Calculated properties

r²SCAN gives BiZr₆Mg (Amm2, no. 38) a unscreened plasma energy of free electrons of 2.33 eV, a least unscreened plasma energy over polarisations of 1.92 eV, a lowest plasmon of 15.70 eV, a plasmonic quality −ε1/ε2 at 633 nm of 0.11, a sunlight absorbed by an opaque piece of 38 % and a daylight through a 10 nm film of 20 %. r²SCAN predicts that PdRhMnSc (F-43m, no. 216) has a unscreened plasma energy of free electrons of 4.60 eV, a lowest plasmon of 9.68 eV, a plasmonic quality −ε1/ε2 at 633 nm of 0.31, a sunlight absorbed by an opaque piece of 42 %, a daylight through a 10 nm film of 37 % and a mean interband ε2 from 800 to 2500 nm of 36. r²SCAN predicts that Sc2Rh3Pt3 (Pmmm) has a unscreened plasma energy of free electrons of 5.70 eV, a least unscreened plasma energy over polarisations of 5.56 eV, a lowest plasmon of 11.59 eV, a plasmonic quality −ε1/ε2 at 633 nm of 0.39, a sunlight absorbed by an opaque piece of 37 % and a daylight through a 10 nm film of 25 %. r²SCAN gives Tl₅Ho₃ (Cmcm, no. 63) a unscreened plasma energy of free electrons of 3.39 eV, a least unscreened plasma energy over polarisations of 3.24 eV, a lowest plasmon of 11.30 eV, a plasmonic quality −ε1/ε2 at 633 nm of 0.31, a sunlight absorbed by an opaque piece of 36 % and a daylight through a 10 nm film of 21 %.